{"formula": "Ti6Sn2O(111) slab", "sg": "No. 225", "case": "14.3 Å film", "xc": "r²SCAN", "average nearest-neighbor distance [Å]": 2.289, "film thickness t from the outermost nuclear positions [Å]": 12.55, "shortest nearest-neighbor distance [Å]": 2.047}
{"formula": "Sr3W2O9", "sg": "No. 15", "case": "La on the Sr site, site 4e at 0 0.24 0.25", "xc": "HSE", "remark": "further charges may be stable", "(0/+) charge transition level above the VBM [eV]": 3.96, "(0/+) charge transition level below the CBM [eV]": 0.33}
{"formula": "CaSnB2S6", "sg": "No. 148", "case": "at 600 K", "xc": "r²SCAN", "median phonon mean free path for heat conduction [nm]": 16, "thermal-conductivity-weighted median phonon group velocity [km s⁻¹]": 2.7, "median phonon scattering time for heat-carrying modes [ps]": 5.2}
{"formula": "HfTiC", "sg": "C2/m", "xc": "r²SCAN", "400–700 nm absorption cross section per volume of a sphere in water in the small-particle limit [μm²/μm³]": 18, "700–1350 nm absorption cross section per volume of a sphere in water in the small-particle limit [μm²/μm³]": 6.7}
{"formula": "ZrMo3N4", "sg": "No. 221", "case": "wavelength: 633, thickness: 10", "xc": "GGA-PBEsol", "⟨σ_abs⟩/V over the 400–700 nm band for a small sphere in H₂O [μm² per μm³]": 20.7, "⟨σ_abs⟩/V over the 700–1350 nm band for a small sphere in H₂O [μm² per μm³]": 1.17, "mean imaginary relative permittivity ε″ due to interband transitions in the 800–2500 nm range": 55.2}
{"formula": "Mg2Hf4CN", "sg": "No. 164", "xc": "r²SCAN", "number of 5d electrons per hafnium atom in filled states": 3.0, "Hf 5d-band center vs. EF (occupied states) [eV]": -2.35, "number of 2p electrons per carbon atom in filled states": 3.3, "C 2p-band center vs. EF (occupied states) [eV]": -3.59, "number of 2p electrons per nitrogen atom in filled states": 4.1, "N 2p-band center vs. EF (occupied states) [eV]": -5.81}
{"formula": "Rb3TlPu2Te6", "sg": "No. 12", "xc": "r2SCAN+rVV10", "formation energy from the elements [eV atom⁻¹]": -1.14}
{"formula": "Zr2InN", "sg": "R3m", "xc": "r²SCAN", "density of states N(E) averaged over approximately EF ± 0.2 eV [states/eV per atom]": 0.426, "average electron speed at the Fermi level [10⁵ m/s]": 4.222}
{"formula": "W2MoS4Te2", "sg": "No. 8", "case": "+1% uniaxial strain along [010]", "xc": "rev-vdW-DF2", "remark": "doubtful", "me* [m_0]": 0.66}
{"formula": "LaVO4", "sg": "No. 14", "case": "vanadium-site vacancy, in the growth that favours it most", "xc": "r2SCAN with HSE06 band edges", "formation energy at the VBM for charge state +2 [eV]": 0.09, "formation energy at the VBM for charge state +1 [eV]": 2.26, "formation energy at the VBM for charge state 0 [eV]": 4.58, "formation energy at the VBM for charge state -1 [eV]": 7.38, "formation energy at the VBM for charge state -2 [eV]": 10.14}
{"formula": "Pnma MoO3(100) on Cmcm Gd3NbO7(100), fit 3", "xc": "r2SCAN+rVV10 with HSE06 band edges", "remark": "4f levels left out", "valence band offset Ev(MoO3) − Ev(Gd3NbO7) [eV]": -2.07, "conduction band offset Ec(MoO3) − Ec(Gd3NbO7) [eV]": -3.13}
{"formula": "HgCdS2", "sg": "No. 160", "case": "electron transport", "xc": "r2SCAN + SOC", "remark": "The undoped crystal's own electrons and holes change the coefficient by 10 μV/K or more up to 10¹⁸ per cm³ at 900 K, and the second set's often at heavier doping and lower temperature too. Those values hang on the gap, and on giving electrons and holes the same relaxation time. r2SCAN usually makes a gap too narrow. HSE06 gives these bands a gap of 1.11 eV", "S at carrier concentration 1e+18 cm⁻³ and T = 300 K [μV K⁻¹]": -174, "S at carrier concentration 1e+19 cm⁻³ and T = 300 K [μV K⁻¹]": -58}